{"formula": "C₈H₁₀F₃N₃O₄", "sg": "P1, #1", "xc": "r²SCAN+rVV10", "VB1–VB2 splitting [eV]": 0.23}
{"formula": "ordered Mg₀.₅Zn₂.₅Pd", "sg": "Pbam, #55", "xc": "r2SCAN meta-GGA", "hyperbolic bandwidth [eV]": 0.00, "interband ε2 averaged over 800–2500 nm": 22}
{"formula": "Na₃Sr₂MoO₆", "sg": "C2/m, #12", "xc": "HSE06 hybrid DFT", "calculated energy gap [eV]": 1.8}
{"formula": "FePdSbO₆", "sg": "P3̄1c, #163", "xc": "r²SCAN+U", "distance to the convex hull [meV/atom]": 60, "calculated density [g/cm³]": 6.45, "formation energy with SOC [eV/atom]": -1.249}
{"formula": "Cu₂NiO₃ (010)", "sg": "Pmmn, #59", "case": "18.7 Å thick film", "xc": "DFT (PBEsol)", "remark": "not the ground state", "avg. NN distance rNN [Å]": 1.940, "vertical distance between the film's topmost and bottommost nuclei [Å]": 16.83, "minimum atomic pair distance r_min [Å]": 1.894}
{"formula": "ZnₓMg₁₋ₓV₂O₄ (x = 0.625)", "sg": "I4₁/a, #88", "case": "substitutionally disordered alloy", "xc": "r²SCAN+U", "average sphere-integrated spin moment magnitude per V atom [μ_B]": 1.50}
{"formula": "spinel CuFeCr₄S₈", "xc": "r2SCAN meta-GGA", "3p orbital population per S atom (occupied states)": 4.7, "centre of gravity of the occupied S 3p states with respect to the top of the valence band [eV]": -3.51}
{"formula": "fluorite-type PtSn₂", "case": "Te in dilute solid solution", "xc": "r2SCAN meta-GGA", "remark": "it replaces Sn", "dissolution energy at saturation [eV]": 1.39, "relaxation volume ΔV_rel [Å³ per solute atom]": 5.2}
{"formula": "Cr₂Pd₄AgAu", "sg": "I4/mmm, #139", "xc": "r²SCAN+SOC", "electronic density of states near the Fermi level (within about 0.4 eV) [states/eV per atom]": 0.766, "maximum site-projected spin moment [μ_B]": 3.659, "highest atom-resolved orbital moment mL in absolute value [μ_B]": 0.021}
{"formula": "VNi₆Pd", "sg": "P4/mmm, #123", "xc": "r2SCAN meta-GGA", "B0 [GPa]": 216}
{"formula": "Ia-3 La2O3(110) on I4mm BaSrTi2O6(100) [perovskite (110)]", "xc": "r²SCAN+rVV10", "interface separation energy [J/m2]": 1.29, "closest atomic contact across the interface [Å]": 1.87, "interface dipole barrier [eV]": -2.04}
{"formula": "ordered In₀.₈₇₅Ga₀.₁₂₅P", "sg": "F4̄3m, #216", "xc": "HSE06 + spin-orbit coupling", "Seebeck coefficient S (undoped, DOS scattering, 900 K) [μV/K]": -768}
{"formula": "Ba₃Cr₂WO₉", "sg": "P6₃/mmc, #194", "case": "300 K", "xc": "r²SCAN+U", "median phonon MFP for thermal transport [nm]": 66, "v_median of heat-carrying phonons [km s⁻¹]": 3.1, "median heat-carrier lifetime [ps]": 17}
{"formula": "Rb4PoSe", "sg": "P4/mmm", "xc": "r²SCAN+rVV10", "VB1–VB2 splitting [eV]": 0.00}
{"formula": "Cs₆Au₂OCl₂", "sg": "C2/m, #12", "xc": "r²SCAN+rVV10", "heat of formation [eV/atom]": -1.2}
{"formula": "ZnS", "sg": "P6₃mc, #186", "xc": "r2SCAN meta-GGA", "distance to the convex hull [meV/atom]": 0.0, "cohesive energy (E_coh) [eV/atom]": 3.19, "calculated density [g/cm³]": 4.13, "measured": "ZnS (phase not stated): cohesive energy = 145 kcal/mol (thermochemical cycle), density = 4.1 g/cm³"}
{"formula": "Y₂Co₂Sn", "sg": "C2/c, #15", "xc": "r2SCAN meta-GGA", "magnitude of the Co spin magnetic moment with spin-orbit coupling [μ_B]": 1.48}
{"formula": "ScRhPdCu", "sg": "Pmmm, #47", "xc": "r2SCAN meta-GGA", "ρλ product along the least favorable axis [×10⁻¹⁶ Ω m²]": 15.8}
{"formula": "tetragonal AlGaAs₂(112) [zincblende (110)] grown on TiO₂(112) (I4₁/amd)", "xc": "r²SCAN+rVV10", "interface separation energy [J/m2]": 0.56, "closest atomic contact across the interface [Å]": 1.74, "interface dipole barrier [eV]": -0.08}
{"formula": "NiIr₃", "sg": "P4/mmm, #123", "xc": "r2SCAN meta-GGA", "magnitude of the Ni spin magnetic moment with spin-orbit coupling [μ_B]": 0.26, "total ms (with SOC) [μB per formula unit]": 0.31}
{"formula": "FrAuS", "sg": "Cmcm, #63", "xc": "r²SCAN+rVV10 shifted to the HSE06 gap", "optical absorption edge at 1 μm⁻¹ (direct transitions only) [eV]": 2.95, "calculated excess of the optical onset over the energy gap [eV]": 0.35, "optical absorption edge at 10 μm⁻¹ (direct transitions only) [eV]": 4.02, "α at 589 nm (direct transitions only) [per μm]": 0.00, "theoretical maximum power conversion efficiency of a 0.5 μm thick solar cell from direct absorption [%]": 4.6}
{"formula": "natrochalcite-type NaCo₂Mo₂O₁₀H₃ (001)", "case": "O-terminated, with half a layer of Na and Mo beneath, from the bulk band edges", "xc": "r²SCAN+U", "surface electron affinity (EA) [eV]": 3.6}
{"formula": "LaSb₃Te₆", "sg": "R3m, #160", "xc": "optB86b-vdW", "magnetization M [μB/atom]": 0.0}
{"formula": "TiPtPdAu", "sg": "I-4m2", "xc": "EAM (force field)", "elastic constant C44 [GPa]": 58.56, "Hill-averaged Poisson ratio": 0.409, "longitudinal wave velocity of the polycrystalline aggregate [km s⁻¹]": 3.930, "transverse acoustic velocity vT in polycrystalline form [km s⁻¹]": 1.543, "θD^el [K]": 206.1}
{"formula": "NiW₃B₄", "sg": "Cm, #8", "xc": "r2SCAN meta-GGA", "heat of formation [eV/atom]": -0.3}
{"formula": "TiAs₂O₇", "sg": "C2/c, #15", "case": "vacant titanium site, growth conditions most conducive to defect formation", "xc": "r²SCAN with HSE06 band edges", "remark": "further charges may be stable", "ΔEf(q = +4) with the Fermi energy at the VBM [eV]": 0.88, "ΔEf(q = +2) with the Fermi energy at the VBM [eV]": 3.46, "ΔEf(q = +1) with the Fermi energy at the VBM [eV]": 5.44, "ΔEf(q = 0) with the Fermi energy at the VBM [eV]": 7.32, "ΔEf(q = -1) with the Fermi energy at the VBM [eV]": 10.32, "ΔEf(q = -2) with the Fermi energy at the VBM [eV]": 12.15}
{"formula": "RbAuCl₂", "sg": "P6₃/mmc, #194", "xc": "r²SCAN+rVV10", "shortest Au–Cl distance [Å]": 2.27, "shortest Rb–Cl distance [Å]": 3.25}
{"formula": "V₂SiO₄", "sg": "Fd3̄m, #227", "case": "gap: own, wavelength: 589, thickness: 500", "xc": "r²SCAN+U with independent particles and r²SCAN+U's gap", "optical absorption coefficient α at 589 nm [per μm]": 0.00, "maximum theoretical power conversion efficiency (PCE) of a solar absorber layer 500 nm thick [%]": 12.6, "high-frequency dielectric constant ε∞ in the independent-particle approximation": 4.48}
{"formula": "CdCl2-type NiCl₂", "xc": "rev-vdW-DF2", "remark": "in its own antiferromagnetic order", "magnetization M [μB/atom]": 0.0}
{"formula": "CdBeS₂", "sg": "P4̄m2, #115", "case": "n-type carriers", "xc": "r²SCAN + spin-orbit coupling", "900 K Seebeck coefficient when doped to 1e+18 carriers per cubic centimeter [μV/K]": -465, "900 K Seebeck coefficient when doped to 1e+19 carriers per cubic centimeter [μV/K]": -271, "900 K Seebeck coefficient when doped to 1e+20 carriers per cubic centimeter [μV/K]": -109}
{"formula": "AgMg2GaTe4", "sg": "I-42m", "xc": "HSEsol+SOC", "calculated energy gap [eV]": 1.8}
{"formula": "CaLaAl₄", "sg": "F4̄3m, #216", "xc": "r2SCAN meta-GGA", "volume [Å3/atom]": 22}